Computed values

DFT-PBEsol predicts that NaCl-type tin monosulfide has a unit-cell volume of 188.6 Å³ and a number of formula units Z of 4.

DFT-r2SCAN predicts that Fe12 Mg2 P7 (space group Pm, #6) has a unit-cell volume of 259.1 Å³ and a number of atoms in the cell of 21.

DFT-r2SCAN gives Al1 Sr2 Zn7 (space group P4̄m2, #115) a unit-cell volume of 201.2 Å³ and a number of formula units Z of 1.

DFT-PBEsol gives TaNb2CN2 (space group Cm) a unit-cell volume of 130.0 Å³ and a number of atoms in the cell of 12.